| compound | case | method | transverse strain in the plane [%] |
|---|---|---|---|
| NbSe2Cl2 | 2D sheet, -2% uniaxial strain in its plane, at right angles to a shortest lattice vector | HSE06 | 0.986 |